With DFT (r2SCAN), we obtain for C2Sr (C2/m, monoclinic) an average of the 9 shortest interatomic distances from the Sr site of 2.903 Å.